Ir5Ru (P4/mmm, no. 123) by PBEsol+DMFT => electronic specific heat coefficient 13.140 mJ/(mol K²)